Calculations on C26H16O2 in P21/c with rVV10 (remark: doubtful: the cell isn't fully relaxed) yield a volume of the conventional unit cell (88 atoms) of 843.7 Å³. With PET-MAD-S 1.6 (machine-learned potential), we obtain for SrSnZnSb2 in Cmc21 a unit-cell volume (Z = 4) of 585.3 Å³.